Simulation summary

| Crystal | Symmetry | Theory | Result |
|---|---|---|---|
| ScInAlN3 | #44 | LDA | volume of the conventional unit cell 126.5 Å³; number of formula units Z 2; volume per atom 10.54 Å³ |
| Mg3Al | Pm-3m | MACE-MPA-0 (machine-learned potential) | volume of the conventional unit cell (4 atoms) 83.90 Å³ |
| SrMg2Ag4 | #139 | r²SCAN | volume of the conventional unit cell (14 atoms) 297.8 Å³; volume per atom 21.27 Å³ |
| BaFe2Ga5 | C2/m | GGA-PBEsol | volume of the conventional unit cell 290.4 Å³; number of atoms in the cell 16 |
| Ca3Ga2Si3O12 garnet | - | r²SCAN+rVV10 | volume of the conventional unit cell 1707 Å³; number of formula units Z 8 |
| Mg2HfZrN4 | #10 | PET-OMAD-S+D3(BJ) (machine-learned potential) | volume of the conventional unit cell 87.26 Å³; number of formula units Z 1; volume per atom 10.91 Å³ |
| BiNiO(AsO4) | #2 | r²SCAN+U | volume of the conventional unit cell 209.1 Å³; number of atoms in the cell 16; volume per atom 13.07 Å³ |
| KTlCdSnSe4 | #23 | revTPSS | volume of the conventional unit cell (16 atoms) 449.6 Å³ |
| Mg2TiNi2 | #107 | GGA-PBEsol | volume of the conventional unit cell 459.3 Å³; number of formula units Z 6 |
| Ge2HCl5 | #14 | rVV10 | volume of the conventional unit cell (32 atoms) 834.3 Å³ |
| NaInF4 | #166 | rev-vdW-DF2 | volume of the conventional unit cell (hexagonal axes, Z = 3) 237.5 Å³ |
| Ti5P3 | P63/mcm | GGA-PBE | volume of the conventional unit cell (Z = 2) 232.3 Å³ |
| Mg2NiZn3 | R-3m | r²SCAN+rVV10 | volume of the conventional unit cell (hexagonal axes, 18 atoms) 266.0 Å³ |
| chalcopyrite ZnGeP2 | I-42d | GGA-PBE | volume of the conventional unit cell (16 atoms) 333.1 Å³ |
| GaAl4As5 | Imm2 | PBE+D3 | volume of the conventional unit cell 466.3 Å³; number of atoms in the cell 20; volume per atom 23.31 Å³ |
| BaPd4Ge4 | I4/m | GGA-PBEsol | volume of the conventional unit cell (18 atoms) 352.4 Å³ |